orthorhombic Sc₃Ni₂Zn₃ (Cmcm, no. 63) by r²SCAN -> cell volume (32 atoms) 528.6 Å³